When monoclinic Na$_{3}$IBr$_{6}$ (space group P2$_{1}$/c, No. 14) is calculated with r²SCAN+rVV10, the formation energy is -1.03 eV per atom.

We ran r2SCAN meta-GGA on monoclinic CoTi$_{7}$O$_{16}$ (space group P2$_{1}$/m, No. 11) and found that its formation energy is -2.99 eV per atom.

When cubic CeIr$_{2}$ (space group Fd$\bar{3}$m, No. 227) is calculated with r2SCAN meta-GGA, the formation energy is -0.82 eV per atom.

We ran r²SCAN+U on orthorhombic Cu$_{2}$FeO$_{4}$ (space group Imma, No. 74) and found that its formation energy is -1.02 eV per atom.

When SnBiSe3 (space group R-3) is calculated with HSE06+D3(BJ), the formation energy is -0.36 eV per atom.

We ran GGA-PBEsol on trigonal Na$_{2}$PtF$_{6}$ (space group P$\bar{3}$m1, No. 164) and found that its formation energy is -2.02 eV per atom.

We ran r2SCAN meta-GGA on hexagonal Sc$_{3}$GeN$_{2}$ (space group P6$_{3}$/mmc, No. 194) and found that its formation energy is -1.70 eV per atom.

When monoclinic CaY$_{4}$S$_{7}$ (space group Cm, No. 8) is calculated with r2SCAN meta-GGA, the formation energy is -2.39 eV per atom.

We ran PET-OMAD-S (machine-learned potential) on orthorhombic Ta$_{3}$TiSi$_{4}$ (space group Cmc2$_{1}$, No. 36) and found that its formation energy is -0.62 eV per atom.

When tetragonal ScHgIn$_{2}$ (space group P4/mmm, No. 123) is calculated with GGA-PBEsol, the formation energy is -0.41 eV per atom.

We ran r2SCAN meta-GGA on Sc5YO9 (space group P3m1) and found that its formation energy is -3.74 eV per atom.

We ran r2SCAN meta-GGA on CrTi2Te4 (space group C2/m) and found that its formation energy is -0.74 eV per atom.